DFT results

r2SCAN gives amorphous Mo–W (60 at.% Mo and 40 at.% W) (remark: a learned potential made the glass) a density of 13.395 g/cm^3, an average coordination number of 12.92, a mean bond length of 2.890 Å and an energy of formation from the elements of 0.364 eV/atom.

r²SCAN+rVV10 predicts that amorphous Sb26S37Se37 (remark: a learned potential made the glass) has a density of 4.23 g/cm^3.

r²SCAN+rVV10 gives BiOS (P4/nmm, No. 129) a density of 7.57 g/cm^3, an energy relative to competing phases of 336 meV atom⁻¹, a cohesive energy of 3.49 eV/atom and a Fermi-level density of states of 0.16 per eV per atom.

r2SCAN predicts that CsTaN2 (I-42d, No. 122) has a density of 6.66 g/cm^3, an energy relative to competing phases of -250 meV atom⁻¹ and a cohesive energy of 5.68 eV/atom.

r2SCAN gives SrIn2As2 (R-3m, No. 166) a density of 5.43 g/cm^3, an energy relative to competing phases of -60 meV atom⁻¹, a cohesive energy of 3.27 eV/atom and a Fermi-level density of states of 0.00 per eV per atom.

r2SCAN gives BaY3Si2 (C2/m, No. 12) a density of 3.95 g/cm^3, an energy relative to competing phases of 30 meV atom⁻¹, a cohesive energy of 4.60 eV/atom and a Fermi-level density of states of 0.49 per eV per atom.

r2SCAN predicts that MnAlSi (P4/mmm, No. 123) has a density of 5.12 g/cm^3, an energy relative to competing phases of 99 meV atom⁻¹ and a cohesive energy of 4.05 eV/atom.

r2SCAN gives Gd2RuO5 (P2_1/c, No. 14) a density of 8.56 g/cm^3.

r2SCAN predicts that MnGeN2 (Pna21) has a density of 5.46 g/cm^3, an energy relative to competing phases of 7 meV atom⁻¹ and a cohesive energy of 4.57 eV/atom. As measured, it has a density of 5.15 g/cm³ (MgGeN2 type, orthorhombic, hydrostatic displacement in CCl4).

r²SCAN+rVV10 gives amorphous Sb–Te (30 at.% Sb and 70 at.% Te) (remark: a learned potential made the glass) a density of 5.89 g/cm^3.

r2SCAN gives KNi4Sb2 (R-3m, No. 166) a density of 6.45 g/cm^3, an energy relative to competing phases of 0 meV atom⁻¹, a cohesive energy of 3.75 eV/atom and a Fermi-level density of states of 0.65 per eV per atom.

r2SCAN predicts that Fe3IrCd (P4/mmm) has a density of 11.22 g/cm^3, an energy relative to competing phases of 169 meV atom⁻¹, a cohesive energy of 4.40 eV/atom and a Fermi-level density of states of 0.47 per eV per atom.

r²SCAN+rVV10 predicts that amorphous SiAlZrOxNy (Si:Al:Zr = 79:12:9, O:N = 34:66) (remark: a learned potential made the glass) has a density of 3.20 g/cm^3.

r2SCAN gives Mg2CdHg2Te5 (R3m, No. 160) a density of 5.733 g/cm^3, a mean nearest-neighbour (NN) spacing of 2.818 Å, an a-axis length of 4.624 Å, a length of lattice vector c of 56.32 Å and a mean bond length between the Hg site and its 4 nearest neighbours of 2.842 Å.

r2SCAN gives CaLaAu4Zn2 (P4/mmm, No. 123) (remark: elastically unstable) a density of 10.9 g/cm^3.

r2SCAN predicts that VCoGa (P63/mmc) has a density of 8.14 g/cm^3.

r²SCAN+rVV10 predicts that K2ZrTe3 (P2_1/c, No. 14) has a density of 4.29 g/cm^3, an energy relative to competing phases of 10 meV atom⁻¹ and a cohesive energy of 3.76 eV/atom.

r2SCAN predicts that SrF2 (P42/mnm) has a density of 3.582 g/cm^3, a mean nearest-neighbour (NN) spacing of 2.407 Å, an a-axis length of 5.488 Å, a length of lattice vector c of 3.868 Å and a closest interatomic contact involving strontium of 2.407 Å. When SrF2 (Fm-3m) is measured, the density is 4.24 g/cm³ (theoretical full density).

r²SCAN+rVV10 gives amorphous Ge0.19Te0.37Se0.44 (remark: a learned potential made the glass) a density of 4.843 g/cm^3, an E of 16.876 GPa, an average coordination number of 2.433, a mean bond length of 2.519 Å and an energy of formation from the elements of -0.062 eV/atom.

r2SCAN gives Pt2ZnAl (P4/mmm) a density of 14.05 g/cm^3, an energy relative to competing phases of 16 meV atom⁻¹, a cohesive energy of 4.97 eV/atom and a Fermi-level density of states of 0.22 per eV per atom.

r²SCAN+rVV10 gives amorphous Al0.78Zr0.22O1.61 (remark: a learned potential made the glass) a density of 3.82 g/cm^3.

r²SCAN+rVV10 gives La7Po8 (Fm-3m, No. 225) a density of 7.72 g/cm^3, an energy relative to competing phases of -1 meV atom⁻¹, a cohesive energy of 4.79 eV/atom and a Fermi-level density of states of 0.51 per eV per atom.

r2SCAN predicts that Sc2Si2S7 (C2/m, No. 12) has a density of 2.508 g/cm^3, a mean nearest-neighbour (NN) spacing of 2.192 Å, an a-axis length of 8.342 Å, a b lattice parameter of 10.42 Å, a length of lattice vector c of 5.786 Å and a cell angle beta (conventional cell) of 102.7 deg.

r2SCAN gives HfNbMo2C4 (Pmm2, No. 25) a density of 9.613 g/cm^3, a mean nearest-neighbour (NN) spacing of 2.204 Å, an a-axis length of 3.147 Å, a b lattice parameter of 4.459 Å, a length of lattice vector c of 6.296 Å and a mean bond length between the Mo site and its 6 nearest neighbours of 2.213 Å.

r2SCAN gives CoRu3 (P-6m2, No. 187) a density of 11.61 g/cm^3, an energy relative to competing phases of 72 meV atom⁻¹, a cohesive energy of 5.83 eV/atom and a Fermi-level density of states of 0.91 per eV per atom.

r²SCAN+rVV10 predicts that 52.6PbO–42.1BaO–5.3Bi₂O₃ glass (mol%) (remark: a learned potential made the glass) has a density of 6.960 g/cm^3, an E of 29.4 GPa, a mean number of nearest neighbours around a cation of 4.29, a mean bond length of 2.472 Å and an energy of formation from the elements of -1.85 eV/atom.

r2SCAN gives B4P2AsSb (P3m1, No. 156) a density of 4.571 g/cm^3, a mean nearest-neighbour (NN) spacing of 2.018 Å, an a-axis length of 3.364 Å, a length of lattice vector c of 11.19 Å and a mean bond length between the B site and its 4 nearest neighbours of 2.075 Å.

r2SCAN gives YNbO3 (I4/mmm, No. 139) a density of 6.28 g/cm^3, an energy relative to competing phases of 234 meV atom⁻¹, a cohesive energy of 6.87 eV/atom and a Fermi-level density of states of 0.08 per eV per atom.

r2SCAN gives amorphous Zr0.74Mo0.26 (remark: a learned potential made the glass) a density of 7.235 g/cm^3, an average coordination number of 12.563, a mean bond length of 3.129 Å and an energy of formation from the elements of 0.134 eV/atom.

a learned potential predicts that amorphous SiAlTiOxNy (Si:Al:Ti = 46:44:10, O:N = 79:21) has a density of 2.758 g/cm^3, an atomic number density of 79.312 atoms/nm³ and a mean cation co-ordination number of 4.226.

PBEsol predicts that Cd2Be2SSe3 (P3m1, No. 156) has a density of 4.948 g/cm^3, a mean nearest-neighbour (NN) spacing of 2.317 Å, an a-axis length of 3.881 Å, a length of lattice vector c of 13.17 Å and a mean bond length between the Be site and its 4 nearest neighbours of 2.293 Å.

r²SCAN+rVV10 gives amorphous As0.29Te0.16Se0.55 (remark: a learned potential made the glass) a density of 4.660 g/cm^3, an E of 14.794 GPa, an average coordination number of 2.320, a mean bond length of 2.480 Å and an energy of formation from the elements of 0.014 eV/atom.